Compound & Symmetry & Case & Method & Remark & Result \\
\hline
Zn$_{5}$Te$_{4}$S & Imm2 & S$_{\mathrm{Zn}}$, 2a position with (x, y, z) = (0, 0, 0) & r2SCAN+rVV10 with HSE06 band edges & further charges may be stable & zero phonon line (hole capture at charge -1) 1.10 eV; relaxation energy (hole capture at charge -1) 0.81 eV; mean phonon energy (hole capture at charge -1) 18 meV; lower bound on the Huang Rhys factor (hole capture at charge -1) 45.6; classical barrier to nonradiative capture (hole capture at charge -1) 0.02 eV \\
CdGeN$_{2}$ & I$\bar{4}$2d & N$_{\mathrm{i}}$ & r2SCAN with HSE06 band edges & further charges may be stable & zero phonon line (hole capture at charge +1) 1.02 eV; relaxation energy (hole capture at charge +1) 0.57 eV; mean phonon energy (hole capture at charge +1) 110 meV; lower bound on the Huang Rhys factor (hole capture at charge +1) 5.2 \\
Mg6ZrO8 & Fm-3m & F on O's site, site 24e at 0.24 0 0 & r2SCAN with HSE06 band edges & further charges may be stable; The perfect crystal gains by a distortion that a defect or a carrier set off in another calculation, so it is probably unstable at 0 K, and these numbers are for the undistorted form & zero phonon line (hole capture at charge 0) 4.79 eV; relaxation energy (hole capture at charge 0) 1.41 eV; mean phonon energy (hole capture at charge 0) 67 meV; lower bound on the Huang Rhys factor (hole capture at charge 0) 20.9; classical barrier to nonradiative capture (hole capture at charge 0) 2.03 eV; emission peak if radiative (hole capture at charge 0) 3.38 eV \\
WIn$_{6}$O$_{12}$ & R$\bar{3}$ & N$_{\mathrm{O}}$, Wyckoff site 18f, x = 0.02, y = 0.18, z = 0.88 & r2SCAN with HSE06 band edges & - & zero phonon line (electron capture at charge 0) 1.97 eV; relaxation energy (electron capture at charge 0) 1.49 eV; mean phonon energy (electron capture at charge 0) 50 meV; lower bound on the Huang Rhys factor (electron capture at charge 0) 29.8; classical barrier to nonradiative capture (electron capture at charge 0) 0.04 eV \\